Computed values

formula	space group	case	method	remark	result
monoclinic Sb2OSe2	C2/m	n-type carriers	HSE06+SOC	-	S at carrier concentration 1e+18 cm⁻³ and T = 600 K -606 μV K⁻¹; S at carrier concentration 1e+19 cm⁻³ and T = 600 K -408 μV K⁻¹; S at carrier concentration 1e+20 cm⁻³ and T = 600 K -211 μV K⁻¹; S at carrier concentration 1e+21 cm⁻³ and T = 600 K -30 μV K⁻¹
Y2VB6	P6/mmm	-	r²SCAN	-	electric field gradient Vzz at Y -1.76 ×10²¹ V/m²; ηQ(Y) 0.00; electric field gradient Vzz at V 3.25 ×10²¹ V/m²; ηQ(V) 0.00; abs(CQ) for V 4.08 MHz; maximum vanadium nuclear quadrupole resonance (NQR) frequency 0.874 MHz
tetragonal SnCa4S5	I4	-	r²SCAN+SOC	-	intrinsic Seebeck coefficient along the a axis at 900 K -1041 μV K⁻¹; undoped thermopower at 900 K with ∇T along c 509 μV K⁻¹
orthorhombic Zr2HfN4	Cmcm	-	r²SCAN	-	11 component of the elastic stiffness tensor in Voigt notation 580 GPa; 12 component of the elastic stiffness tensor in Voigt notation 107 GPa; 13 component of the elastic stiffness tensor in Voigt notation 111 GPa; 22 component of the elastic stiffness tensor in Voigt notation 476 GPa; 23 component of the elastic stiffness tensor in Voigt notation 168 GPa; 33 component of the elastic stiffness tensor in Voigt notation 346 GPa
monoclinic Ga3InPt2Ca2	Cm	-	r²SCAN	-	calculated energy gap 0.0 eV
Nb2Ru3Sn2	R3m	-	HSE06	-	me* 0.28 m_e
rhombohedral Ca3GeN3	R-3	n-type carriers	r²SCAN+SOC	The undoped crystal's own electrons and holes change the coefficient by 10 μV/K or more up to 10¹⁹ per cm³ at 900 K, and the second set's often at heavier doping and lower temperature too. Those values hang on the gap, and on giving electrons and holes the same relaxation time. r2SCAN usually makes a gap too narrow. HSE06 gives these bands a gap of 1.26 eV	maximum power factor per unit relaxation time (PF/τ) at 300 K 4.1 ×10¹⁰ W/(m K² s); maximum power factor per unit relaxation time (PF/τ) at 600 K 10 ×10¹⁰ W/(m K² s); maximum power factor per unit relaxation time (PF/τ) at 900 K 17 ×10¹⁰ W/(m K² s)
hexagonal LaZn5(0001) with a delafossite PtCoO2(0001) overlayer, coincidence cell 2	-	-	r²SCAN+rVV10	-	work of separation W_sep 5.56 J/m²; minimum distance across the interface d_min 2.54 Å; contact potential difference (CPD) 0.939 eV